Simulation summary

[r²SCAN+rVV10] As2 La1 Y1 (space group R-3m): interband onset = 0.52 eV, sunlight absorbed by an opaque piece = 63 %, daylight through a 10 nm film = 44 %, width of hyperbolic range = 0.00 eV, mean interband ε2 from 800 to 2500 nm = 8.4
[r²SCAN+U] Cu1 O6 Sb1 Te1 (space group P-31c): interband onset = 0.60 eV, sunlight absorbed by an opaque piece = 86 %, daylight through a 10 nm film = 80 %, width of hyperbolic range = 0.00 eV, mean interband ε2 from 800 to 2500 nm = 1.4
[r²SCAN] Bi1 Mg1 Sc2 (space group P4/mmm): interband onset = 0.37 eV, sunlight absorbed by an opaque piece = 46 %, daylight through a 10 nm film = 21 %, width of hyperbolic range = 0.00 eV, mean interband ε2 from 800 to 2500 nm = 20
[r²SCAN] Ag4SnP10 (space group R3m): interband onset = 1.17 eV, sunlight absorbed by an opaque piece = 62 %, daylight through a 10 nm film = 37 %, width of hyperbolic range = 0.00 eV, mean interband ε2 from 800 to 2500 nm = 1.5